Crystal, Symmetry, Case, Functional, Result
RbCO3, R-3c, -3.6% biaxial strain in the (11-20) plane, LDA, softest optical mode frequency at q = 0 (negative if unstable) -52.02 cm⁻¹
Pt2CuAl, P4/mmm, -, r2SCAN, shear modulus 92.1 GPa; Young's modulus 242 GPa; negative ratio of transverse to axial strain 0.31; volumetric mass density 14.5 g/cm3; modulus of hydrostatic compression 218 GPa; elastic anisotropy index Aᵁ 0.52
Ba2InSbTe5, Pnma, -, r2SCAN+rVV10, elastic modulus c44 19.4 GPa; elastic modulus c55 11.0 GPa; elastic modulus c66 30.9 GPa
barium calcium iron oxide (Ba3CaFe2O9), No. 194, -, r2SCAN+U, "slope of E_g versus pressure 30.1 meV/GPa; calculated ∂E_g/∂(ln V) -3.35 eV; calculated derivative of the smallest direct gap with respect to ln V -2.71 eV; normalized volume derivative of the magnetic moment, (V/M)(dM/dV) 0.48; modulus of hydrostatic compression 111 GPa"
HfPtRuSb2Ti, No. 9, "+2.4% uniaxial strain along [010], other dimensions held", optB88-vdW, calculated band gap 0.92 eV
intermetallic TiTa4Nb5, No. 123, -, r2SCAN, elastic modulus c11 241 GPa; elastic modulus c12 137 GPa; elastic modulus c13 139 GPa; elastic modulus c33 238 GPa; elastic modulus c44 34.9 GPa; elastic modulus c66 42.1 GPa
mercury ruthenium fluoride (Hg3RuF6), No. 162, -, r2SCAN, n(Hg 5d) per atom summed over filled states 10; occupied Hg 5d band center relative to the Fermi level -6.85 eV; n(Ru 4d) per atom summed over filled states 5.3; occupied Ru 4d band center relative to the Fermi level -5.79 eV; n(F 2p) per atom summed over filled states 5.5; occupied F 2p band center relative to the Fermi level -4.89 eV
NiTaO4, I41md, -, r2SCAN+U, Pugh's ratio B/G 2.10; longitudinal acoustic velocity 6.31 km/s; shear-wave speed c_s 3.40 km/s; average sound velocity 3.80 km/s; Debye temperature (Θ_D) 513 K; amorphous limit of the lattice thermal conductivity 1.5 W/mK